Calculated properties

According to r2SCAN+U, BaFeAs2O8 in C2, No. 5 has an E_hull of 141 meV atom⁻¹ and a theoretical density of 4.63 g cm⁻³. At the r2SCAN meta-GGA level, stannite Cu2HgGeTe4 in I-42m (remark: without LO-TO splitting) shows a highest Γ-point phonon frequency of 221 cm-1.